Computed values

When RbZnSbBr6 in P312 is calculated with r2SCAN+rVV10, the energy above the convex hull is 65 meV atom⁻¹, the atomisation energy per atom is 2.62 eV per atom, the mass per unit volume is 3.96 g/cm3 and the formation energy with SOC is -1.032 eV per atom.

When PtCuRbCl$_6$ in P312, No. 149 is calculated with r2SCAN+rVV10, the energy above the convex hull is 116 meV atom⁻¹, the atomisation energy per atom is 3.14 eV per atom, the mass per unit volume is 3.71 g/cm3 and the formation energy with SOC is -1.038 eV per atom.